DFT results

Li4Fe5Sb3O16 (Cm) by r2SCAN+U → distance to the convex hull 62 meV/atom, density ρ 5.00 g cm⁻³, ΔE_f with SOC -1.783 eV per atom
K2SrHgF8 (potassium strontium mercury fluoride) (P2/m) by r2SCAN meta-GGA → distance to the convex hull 71 meV/atom, E_coh 3.41 eV per atom, density ρ 4.34 g cm⁻³, ΔE_f with SOC -2.498 eV per atom
La3O3(PO4) (C2/m) by r2SCAN meta-GGA → distance to the convex hull 0.0 meV/atom, E_coh 6.69 eV per atom, density ρ 5.26 g cm⁻³
Na3Ce2USe6 (sodium cerium uranium selenide) (C2/m) by r2SCAN+rVV10 → distance to the convex hull 1 meV/atom, E_coh 4.68 eV per atom, density ρ 5.41 g cm⁻³, ΔE_f with SOC -1.807 eV per atom
RbPmF4 (rubidium promethium fluoride) (Pnma) by r2SCAN meta-GGA (remark: 4f levels left out) → distance to the convex hull 0.0 meV/atom, density ρ 5.38 g cm⁻³
C5H4Br2S4 (P2_1/c) by r2SCAN+rVV10 → distance to the convex hull 208 meV/atom, E_coh 4.12 eV per atom, density ρ 2.38 g cm⁻³
Al4GeO8 (C2/m) by r2SCAN meta-GGA → distance to the convex hull 16 meV/atom, E_coh 6.11 eV per atom, density ρ 3.99 g cm⁻³ [observed: Al4GeO8 (phase not stated): density 3.63 g/cm³]
Ba2ScCl7 (barium scandium chloride) (P2_1) by r2SCAN+rVV10 → distance to the convex hull 8 meV/atom, E_coh 4.60 eV per atom, density ρ 3.43 g cm⁻³
Tl2GeS3 (C2/m) by r2SCAN+rVV10 → distance to the convex hull 11 meV/atom, E_coh 3.49 eV per atom, density ρ 6.34 g cm⁻³, ΔE_f with SOC -0.437 eV per atom [observed: Tl2GeS3 (triclinic, P-1): density 5.66 g/cm³ (directly measured density)]
Rb2KNaI4 (P2/m) by r2SCAN+rVV10 → distance to the convex hull 17 meV/atom, E_coh 2.82 eV per atom, density ρ 3.57 g cm⁻³, ΔE_f with SOC -1.615 eV per atom
CaYNb2O7 (Imma) by r2SCAN meta-GGA → distance to the convex hull 70 meV/atom, E_coh 6.78 eV per atom, density ρ 5.10 g cm⁻³
CsK4CuSb2 (cesium potassium copper antimonide) (R-3m) by r2SCAN+rVV10 → distance to the convex hull 10 meV/atom, E_coh 2.27 eV per atom, density ρ 3.41 g cm⁻³, ΔE_f with SOC -0.497 eV per atom
Li5Ni7O12 (lithium nickel oxide) (C2) by r2SCAN+U → distance to the convex hull 18 meV/atom, density ρ 5.21 g cm⁻³
Ba2LaBiO6 (barium lanthanum bismuth oxide) (Fm-3m) by r2SCAN meta-GGA → distance to the convex hull 29 meV/atom, E_coh 5.30 eV per atom, density ρ 6.90 g cm⁻³, ΔE_f with SOC -2.524 eV per atom
C8H12Cl4FeN6 (P-1) by r2SCAN+rVV10 → distance to the convex hull 159 meV/atom, E_coh 4.47 eV per atom, density ρ 1.99 g cm⁻³
Ba2CaCrO6 (Fm-3m) by r2SCAN meta-GGA → distance to the convex hull 98 meV/atom, E_coh 5.32 eV per atom, density ρ 5.56 g cm⁻³
rock-salt RbF (Fm-3m) by r2SCAN meta-GGA → distance to the convex hull 0.0 meV/atom, E_coh 3.68 eV per atom, density ρ 3.88 g cm⁻³ [observed: cohesive energy 3.55 eV per atom, density 3.86 g/cm³ (halite type)]
CaMo2O11Se2 (P-1) by r2SCAN+rVV10 → distance to the convex hull 2 meV/atom, E_coh 5.05 eV per atom, density ρ 4.22 g cm⁻³
GaAgTeSe (Cc) by r2SCAN+rVV10 → distance to the convex hull 12 meV/atom, E_coh 3.25 eV per atom, density ρ 5.86 g cm⁻³, ΔE_f with SOC -0.393 eV per atom
Cd2Rb2Se2S (C2/m) by r2SCAN+rVV10 → distance to the convex hull 16 meV/atom, E_coh 2.90 eV per atom, density ρ 4.53 g cm⁻³
Rb2LaPuO6 (rubidium lanthanum plutonium oxide) (Fm-3m) by r2SCAN+U → distance to the convex hull 2 meV/atom, density ρ 6.31 g cm⁻³
Rb2Sc2ZrTe6 (C2/m) by r2SCAN+rVV10 → distance to the convex hull 1 meV/atom, E_coh 4.19 eV per atom, density ρ 4.73 g cm⁻³, ΔE_f with SOC -1.352 eV per atom
TeS7Cl2 (Pnma) by r2SCAN+rVV10 → distance to the convex hull 0.0 meV/atom, E_coh 2.88 eV per atom, density ρ 2.67 g cm⁻³, ΔE_f with SOC -0.210 eV per atom
KTP-type potassium vanadyl phosphate by r2SCAN+U → distance to the convex hull 0.0 meV/atom, density ρ 3.13 g cm⁻³
C10H6Br4Cl2CuN2 (C2/c) by r2SCAN+rVV10 → distance to the convex hull 271 meV/atom, E_coh 4.59 eV per atom, density ρ 2.70 g cm⁻³
BiMgVO5 (P21/c) by r2SCAN meta-GGA → distance to the convex hull 0.0 meV/atom, E_coh 5.22 eV per atom, density ρ 5.44 g cm⁻³, ΔE_f with SOC -2.306 eV per atom [observed: density 5.455 g/cm³ (powder, calculated from X-ray cell, X-ray diffraction)]
Lu2CdSe4 (Fd-3m) by r2SCAN+rVV10 → distance to the convex hull 0.0 meV/atom, E_coh 4.75 eV per atom, density ρ 6.80 g cm⁻³ [observed: density 6.7 g/cm³ (spinel)]
C4H12ClP (P6_3mc) by r2SCAN+rVV10 → distance to the convex hull 0.0 meV/atom, E_coh 3.86 eV per atom, density ρ 1.13 g cm⁻³
Na3TlY2O6 (C2/m) by r2SCAN meta-GGA → distance to the convex hull 26 meV/atom, E_coh 4.96 eV per atom, density ρ 5.54 g cm⁻³, ΔE_f with SOC -2.406 eV per atom
KLi4AlO4 (potassium lithium aluminum oxide) (P2_1/c) by r2SCAN meta-GGA → distance to the convex hull 3 meV/atom, E_coh 4.53 eV per atom, density ρ 2.40 g cm⁻³
ordered BaTe0.25Se0.5S0.25 (Imma) by r2SCAN+rVV10 → distance to the convex hull 32 meV/atom, E_coh 4.79 eV per atom, density ρ 4.86 g cm⁻³, ΔE_f with SOC -2.304 eV per atom
C12H8N2O4Pd (P2_1/c) by r2SCAN+rVV10 → distance to the convex hull 230 meV/atom, E_coh 5.34 eV per atom, density ρ 2.24 g cm⁻³